Computed values

According to learned potential, on a structure that it relaxed and DFT didn't, FeVAs₂(001) [Pbcn, orthorhombic] (slab: large) has a fluorine adsorption energy predicted by a machine-learning interatomic potential on a structure optimised by the potential rather than by DFT of -0.436 eV.